DFT results

[PBEsol+DMFT] CaLaRu4Ge4 (P4/mmm): Sommerfeld coefficient γ = 13.64 mJ/(mol K²)
[DFT-r2SCAN] CrMnAs2 (No. 58): ΔE_hull = 0.0 meV per atom, E_coh = 3.55 eV/atom, electronic density of states at the Fermi level N(E_F) = 0.34 per eV per atom, unrenormalised electronic heat capacity coefficient = 3.20 mJ/(mol K²), density ρ = 6.22 g/cm^3
[DFT-r2SCAN] Li2PaTiSe4 (No. 10): ΔE_hull = 0.0 meV per atom, E_coh = 4.53 eV/atom, electronic density of states at the Fermi level N(E_F) = 0.04 per eV per atom, unrenormalised electronic heat capacity coefficient = 0.72 mJ/(mol K²), density ρ = 5.88 g/cm^3, ΔE_f with SOC = -1.491 eV/atom
[DFT-r2SCAN] WGe2 (No. 139): lowest q = 0 optical phonon frequency ν_opt (minus sign if imaginary) = 168.5 1/cm, α_V/3 (300 K) = 8.635 ppm/K, linear thermal expansion coefficient perpendicular to the c axis at 300 K = 7.869 ppm/K, α_c at 300 K = 10.17 ppm/K, mode-averaged Grüneisen parameter at T = 300 K = 1.902, constant-pressure heat capacity (Cp) at 300 K = 71.79 J/(mol K)
[DFT-r2SCAN] Dy3CoGaSe7 (No. 173): vibrational entropy S_vib at T = 50 K = 66 J/(mol K), vibrational entropy S_vib at T = 100 K = 185 J/(mol K), vibrational entropy S_vib at T = 200 K = 359 J/(mol K), vibrational entropy S_vib at T = 298 K = 472 J/(mol K), vibrational entropy S_vib at T = 600 K = 676 J/(mol K), vibrational entropy S_vib at T = 1000 K = 828 J/(mol K)
[DFT-r2SCAN] ErAu2In (Fm-3m) (remark: 4f levels left out): ΔE_hull = 0.0 meV per atom, electronic density of states at the Fermi level N(E_F) = 0.38 per eV per atom, unrenormalised electronic heat capacity coefficient = 3.64 mJ/(mol K²), density ρ = 13.69 g/cm^3, ΔE_f with SOC = -0.785 eV/atom
[DFT-r2SCAN] NdNbO4 (No. 15): heat capacity at 50 K and constant volume = 19.2 J/(mol K), heat capacity at 100 K and constant volume = 51.6 J/(mol K), heat capacity at 200 K and constant volume = 93.0 J/(mol K), heat capacity at 298 K and constant volume = 115.2 J/(mol K), heat capacity at 600 K and constant volume = 138.6 J/(mol K), heat capacity at 1000 K and constant volume = 145.2 J/(mol K)
[PBEsol+DMFT] Sc2Ti3N4 (P-3m1), on the lattice of Sc2Hf3N4: Sommerfeld coefficient γ = 15.021 mJ/(mol K²)
[PBEsol+DMFT] NbCo2 (No. 194), -1.6% biaxial strain parallel to (0001): Sommerfeld coefficient γ = 14.220 mJ/(mol K²) [lab value: unstrained NbCo2 (MgCu2 type, Fd-3m): Sommerfeld coefficient = 18.9 mJ/(mol K²)]
[DFT-r2SCAN] BaGeTeO6 (No. 188): vibrational entropy S_vib at T = 50 K = 14.4 J/(mol K), vibrational entropy S_vib at T = 100 K = 46.8 J/(mol K), vibrational entropy S_vib at T = 200 K = 113.4 J/(mol K), vibrational entropy S_vib at T = 298 K = 171.0 J/(mol K), vibrational entropy S_vib at T = 600 K = 302.4 J/(mol K), vibrational entropy S_vib at T = 1000 K = 411.3 J/(mol K)
[DFT-r2SCAN] TaFeRu2 (No. 123): ΔE_hull = 26 meV per atom, E_coh = 6.59 eV/atom, electronic density of states at the Fermi level N(E_F) = 0.29 per eV per atom, unrenormalised electronic heat capacity coefficient = 2.76 mJ/(mol K²), density ρ = 12.51 g/cm^3, ΔE_f with SOC = -0.291 eV/atom
[DFT-r2SCAN] V3Rh3Ir2 (Immm): ΔE_hull = 87 meV per atom, E_coh = 6.00 eV/atom, electronic density of states at the Fermi level N(E_F) = 0.80 per eV per atom, unrenormalised electronic heat capacity coefficient = 15.04 mJ/(mol K²), density ρ = 12.77 g/cm^3, ΔE_f with SOC = -0.429 eV/atom
[DFT-r2SCAN] BaSrCu4Si2 (No. 187): ΔE_hull = 6 meV per atom, E_coh = 3.90 eV/atom, electronic density of states at the Fermi level N(E_F) = 0.42 per eV per atom, unrenormalised electronic heat capacity coefficient = 7.92 mJ/(mol K²), density ρ = 5.45 g/cm^3
[DFT-r2SCAN] La2CoRu3 (R-3m): ΔE_hull = 66 meV per atom, E_coh = 5.34 eV/atom, electronic density of states at the Fermi level N(E_F) = 0.76 per eV per atom, unrenormalised electronic heat capacity coefficient = 10.74 mJ/(mol K²), density ρ = 9.62 g/cm^3
[PBEsol+DMFT] LuNi2Ge2 (No. 69): Sommerfeld coefficient γ = 8.205 mJ/(mol K²)
[r²SCAN, harmonic, at constant volume] Zr2N2S (P63/mmc): constant-volume heat capacity at 298 K (r2SCAN, harmonic approximation) = 96.5 J/(mol K)
[PBEsol+DMFT] ScPdGa (No. 62): Sommerfeld coefficient γ = 3.246 mJ/(mol K²)
[DFT-r2SCAN] Y2CuSn3 (No. 69): ΔE_hull = 155 meV per atom, E_coh = 4.16 eV/atom, electronic density of states at the Fermi level N(E_F) = 0.32 per eV per atom, unrenormalised electronic heat capacity coefficient = 4.56 mJ/(mol K²), density ρ = 6.75 g/cm^3, ΔE_f with SOC = -0.506 eV/atom
[DFT-r2SCAN] La4AuAl (No. 11): ΔE_hull = 42 meV per atom, E_coh = 4.23 eV/atom, electronic density of states at the Fermi level N(E_F) = 1.02 per eV per atom, unrenormalised electronic heat capacity coefficient = 14.40 mJ/(mol K²), density ρ = 7.10 g/cm^3, ΔE_f with SOC = -0.448 eV/atom
[DFT-r2SCAN] La2Rh2Ga (No. 15): ΔE_hull = 2 meV per atom, E_coh = 5.17 eV/atom, electronic density of states at the Fermi level N(E_F) = 0.45 per eV per atom, unrenormalised electronic heat capacity coefficient = 5.30 mJ/(mol K²), density ρ = 8.34 g/cm^3
[DFT-r2SCAN] Pd5Pt6Au (No. 71): ΔE_hull = 34 meV per atom, E_coh = 4.85 eV/atom, electronic density of states at the Fermi level N(E_F) = 1.58 per eV per atom, unrenormalised electronic heat capacity coefficient = 44.8 mJ/(mol K²), density ρ = 17.2 g/cm^3, ΔE_f with SOC = -0.026 eV/atom
[DFT-r2SCAN] Sr2(CO3)2Cl (No. 12): ΔE_hull = 81 meV per atom, E_coh = 5.55 eV/atom, electronic density of states at the Fermi level N(E_F) = 0.57 per eV per atom, unrenormalised electronic heat capacity coefficient = 14.9 mJ/(mol K²), density ρ = 3.46 g/cm^3
[DFT-r2SCAN] Sr2Pd3 (No. 64): ΔE_hull = 0.0 meV per atom, E_coh = 3.82 eV/atom, electronic density of states at the Fermi level N(E_F) = 0.22 per eV per atom, unrenormalised electronic heat capacity coefficient = 2.60 mJ/(mol K²), density ρ = 7.01 g/cm^3
[DFT-PBEsol] BiInO3 (No. 161): lowest q = 0 optical phonon frequency ν_opt (minus sign if imaginary) = 84.50 1/cm, α_V/3 (300 K) = 6.942 ppm/K, mode-averaged Grüneisen parameter at T = 300 K = 0.847, constant-pressure heat capacity (Cp) at 300 K = 106.10 J/(mol K), third-law entropy at 298.15 K = 128.80 J/(mol K)